Simulation summary

- zinc indium tin arsenide ZnIn2SnAs4 in I-42m, No. 121: r2SCAN+rVV10 splitting of the top two valence bands 0.00 eV
- cesium potassium cobalt chloride CsKCoCl4 in P2_1/m, No. 11: r2SCAN+U+rVV10 b-axis hole effective mass 6.6 mₑ, hole band mass in a direction inclined at 5° to [100] 16 mₑ, m* of holes at 5° from the normal to (001) 38 mₑ
- thorium nickel silicide ThNiSi in I4_1md, No. 109: r²SCAN superconducting gap Δ 0.35 meV, relative spread of the superconducting gap 22 %, λ_L 82 nm, superconducting coherence length 110 nm, electronic heat capacity coefficient renormalised by electron-phonon coupling 9.0 mJ/(K² mol of formula units), spin-summed density of states at the Fermi energy 0.79 per eV per atom
- K3Bi2(AsO4)3 in C2/c: r²SCAN calculated bandgap 4.1 eV
- film of Sb2Te2Se(0001) on NaAlF4(010): r2SCAN+rVV10 work of interfacial separation 0.216 J/m^2, shortest interatomic distance across the interface 3.28 angstrom, interface dipole (ID) 0.322 eV
- lithium neodymium sulfide LiNd2S3 in C2/m, No. 12: r²SCAN lowest principal plasma energy 3.52 eV, principal plasma energy ratio ħω_p,mid/ħω_p,max 0.99, flat-surface absorptance averaged over the solar spectrum 65 %, daylight transmittance at a film thickness of 10 nm 91 %, quasi-static Q_LSPR (−ε_1/ε_2) at 633 nm 0.00, R(633 nm) 5 %
- gadolinium molybdenum oxide GdMoO5 in P2_1/c, No. 14: r²SCAN (remark: the magnetic order is undecided) net spin moment 0.0 Bohr magnetons per atom
- Nb3ZrC2N2 in P3m1, No. 156: PBEsol room-temperature resistivity 58 μΩ·cm
- LiBa2AlC4N8 in P2_12_12_1, No. 19: r²SCAN E above hull 0.0 meV per atom, cohesive energy (E_coh) 5.70 eV/atom, theoretical density 3.22 g cm⁻³
- yttrium vanadium oxide Y2VO5 in C2/c, No. 15: HSE06 high-frequency relative permittivity 3.79, refractive index n 1.95, optical anisotropy Δn 0.077, optical reflectivity at photon energies below E_g 0.103, electronic dipole polarizability 12.9 Å³ per formula unit
- intermetallic Sc4MgRh3 in P4/mmm, No. 123: r²SCAN hyperbolic spectral bandwidth Δ(ħω) 0.00 eV, mean imaginary part of the interband dielectric function from 800 to 2500 nm 32
- Li2ZrTeO6 in R3: r²SCAN CBM effective mass 0.79 mₑ
- I-4 Cu2ZnGeTe4(001) on P63mc InN(11-20): r2SCAN+rVV10 with HSE06 band edges VBO (Cu2ZnGeTe4 − InN) 0.72 eV, CBO (Cu2ZnGeTe4 − InN) 0.43 eV
- CsH3PO3F in P21/c: HSE06 calculated E_g (direct) 8.55 eV, calculated E_g (with SOC) 8.49 eV
- Hg2GeS4 in I-42m: r2SCAN+rVV10 average Bader volume of Hg 24.5 Å^3, average Bader volume of Ge 13.1 Å^3, average Bader volume of S 27.7 Å^3
- RuPt4Zn in P4/mmm: PBEsol frequency of the lowest Γ-point optical mode (negative values denote imaginary frequencies) 63.85 cm⁻¹
- potassium ruthenium bismuth oxide KRuBi2O6 in R3, No. 146, ε_biax = -3.6% in the (0001) plane: LDA D(E) averaged from about 0.2 eV below to about 0.2 eV above E_F 0.535 states/eV per atom, electron spin polarization in an energy window around E_F -19.04 %, maximum local spin moment 0.350 μ_B
- GaH2Br5 in P1, No. 1: HSE06 calculated bandgap 4.7 eV
- strontium calcium oxide Sr5CaO6 in C2/m, No. 12: r²SCAN r.m.s. amplitude of vibration of oxygen parallel to the a axis at 298 K 0.087 angstrom, root-mean-square displacement of oxygen atoms along b at 298 K 0.087 angstrom, 298 K rms displacement ⟨u_c²⟩^(1/2) of oxygen atoms 0.087 angstrom
- chromium telluride CrTe2 in Pnnm, No. 58, ε_biax = -1% in the (001) plane: PBEsol+DMFT (remark: not the ground state) largest lasting magnetic moment of any d shell in the paramagnetic regime 2.602 μ_B, largest instantaneous d-shell magnetic moment 3.014 μ_B
- lanthanum rhodium iridium germanide LaRhIrGe2 in P4/nmm, No. 129, (1 0 1) surface, terminated by 2 La over RhGe and, on the other side, terminated by RhGe over IrGe: r²SCAN average surface energy of the two slab faces 1.42 J/m^2, half the trace of the mean surface stress tensor (tensile positive) 1.3 N/m
- C10H10N2O3 in P-1: r2SCAN+rVV10 shifted to the HSE06 gap n(0) 1.90, high-frequency relative permittivity 3.62, RI at 589 nm 2.00, long-wavelength birefringence 0.555, birefringence (λ = 589 nm) 0.686, constringence 11
- Sc4AlC2Bi in P-6m2, No. 187: r²SCAN zz component of the Al electric-field-gradient tensor in its principal axis system -6.11 ×10²¹ V/m², aluminum electric field gradient (EFG) asymmetry parameter 0.00, absolute value of eQV_zz/h at the aluminum nucleus 21.6 MHz, max. NQR freq. (Al) 6.49 MHz, zz component of the C electric-field-gradient tensor in its principal axis system 0.55 ×10²¹ V/m², carbon electric field gradient (EFG) asymmetry parameter 0.00
- Ag3Al4 in R3m: r²SCAN calculated bandgap 0.0 eV